{"compound": "AgCu₄Tm", "space_group": "F4̄3m, cubic", "method": "r²SCAN", "formation energy [eV per atom]": -0.26}
{"compound": "Fe2Al9Si4O24", "space_group": "C2/m", "method": "r²SCAN+U", "formation energy [eV per atom]": -3.10}
{"compound": "Ti2NbP", "space_group": "Cmcm", "method": "HSE06", "formation energy [eV per atom]": -0.93}
{"compound": "Cd4ZnSTe4", "space_group": "R3m", "method": "r²SCAN", "formation energy [eV per atom]": -0.58}
{"compound": "CaZn10In", "space_group": "Pmmm", "method": "r²SCAN", "formation energy [eV per atom]": -0.10}
{"compound": "AsAu₂Bi", "space_group": "R3̄m, rhombohedral", "method": "r²SCAN", "formation energy [eV per atom]": 0.08}
{"compound": "SrCa5Se6", "space_group": "C2/m", "method": "TM", "remark": "doubtful: it includes the strain energy of another functional's geometry", "formation energy [eV per atom]": -2.10}
{"compound": "CdPrRbS₃", "space_group": "P6₃mc, hexagonal", "method": "r²SCAN", "formation energy [eV per atom]": -1.66}
{"compound": "Li₃Ni₄O₈", "space_group": "C2/m, monoclinic", "method": "r²SCAN+U", "formation energy [eV per atom]": -1.36}
{"compound": "ZrCoNi2P", "space_group": "I-4m2", "method": "r²SCAN+rVV10", "formation energy [eV per atom]": -0.64}
{"compound": "lanthanum zinc pentaborate", "space_group": "P2₁/c, monoclinic", "method": "r²SCAN", "formation energy [eV per atom]": -2.73}
{"compound": "GeSi₅W₃", "space_group": "Fmm2, orthorhombic", "method": "PET-OMat-S (machine-learned potential)", "formation energy [eV per atom]": -0.25}
{"compound": "Cs₂F₇Ti", "space_group": "C2/c, monoclinic", "method": "r²SCAN", "formation energy [eV per atom]": -3.11}
{"compound": "Cl₆Cu₂K₂Li", "space_group": "C2/m, monoclinic", "method": "r²SCAN+U+rVV10", "formation energy [eV per atom]": -1.47}
{"compound": "Mn6CoGe", "space_group": "Amm2", "method": "r²SCAN", "formation energy [eV per atom]": -0.09}
{"compound": "Cs₃Na₂O₈TlV₂", "space_group": "Pm, monoclinic", "method": "r²SCAN", "formation energy [eV per atom]": -2.26}